Computed values

DFT-PBEsol predicts that CaPtAs2O8 (C2/m, No. 12) (biaxially strained by +2% in the (001) plane, cell otherwise fixed) (remark: without LO-TO splitting) has a highest-frequency Γ mode without LO–TO splitting of 906 cm⁻¹.

r2SCAN+rVV10 predicts that La6RuBr10 (P-1, No. 2) has an E_above_hull of 5 meV per atom, a cohesive energy of the solid of 4.66 eV/atom and a density ρ of 5.14 g cm⁻³.

Measurements on GaF3 (R-3c) find a cohesive energy of 4.35 eV per atom (heats of formation) and a density of 4.47 g/cm³ (trigonal, heated in F2 at 630 C). DFT-r2SCAN gives alpha-gallium fluoride an E_above_hull of 0.0 meV per atom, a cohesive energy of the solid of 4.27 eV/atom and a density ρ of 4.57 g cm⁻³.

r2SCAN+U+rVV10 predicts that C3H9F6N3O2V2 (P2221) has a mean-field estimate of the ordering temperature of 36 K, a paramagnetic Curie temperature θp of -35 K, a magnon bandwidth W of 19 meV, a largest spin-wave velocity of 11 km/s and a min. magnon speed of 0.29 km/s.

r2SCAN+U predicts that Ag2NiF5 (Pbam) has a bulk elastic modulus of 75 GPa.

DFT-r2SCAN predicts that SrCuIn4 (Cmcm) has a mean atomic volume of 24.3 A^3/atom.

DFT-r2SCAN predicts that SrB12H12 (P31c) has a max. longitudinal piezo coefficient e of 0.15 C/m2, a piezoelectric coefficient d33 maximized over crystal orientation of 7.6 pC/N, a highest shear-mode piezoelectric charge coefficient of 14.5 pC/N, a magnitude of the hydrostatic piezoelectric coefficient dh of 0.5 pC/N, a largest longitudinal piezoelectric voltage constant of 171 mV m/N and a highest electromechanical coupling constant K² (thickness mode) of 1.5 %.

DFT-r2SCAN gives CoPd3Ge4 (Pm, No. 6) a density of states at the Fermi level of 0.28 per eV per atom.

DFT-r2SCAN predicts that La5AlGe2 (I4/mcm) has a quadrupole asymmetry parameter for aluminum of 0.00, a Vzz(Ge) of 9.40 ×10²¹ V/m², a quadrupole asymmetry parameter for germanium of 0.24, a magnitude of the Ge quadrupole coupling constant of 44.5 MHz and a maximum germanium nuclear quadrupole resonance (NQR) frequency of 7.39 MHz.

PBE+U gives K4Na5Fe3F18 (P-3m1, No. 164) a largest on-site spin moment of 4.430 Bohr magnetons.

AM05 gives the Ti3In3Al2 (10-10) surface (P-62m, No. 189) (d_slab = 12.8 Å) (remark: doubtful: it includes the strain energy of another functional's geometry) a γ_surf of 1.54 J/m2.

Measurements on W2N (β, Fm-3m) find a resistivity of 71 μΩ cm (298 K). DFT-r2SCAN predicts that ditungsten nitride (P63/mmc, No. 194) has an a-axis resistivity at room temperature of 23 μΩ·cm and a c-axis resistivity at room temperature of 20 μΩ·cm.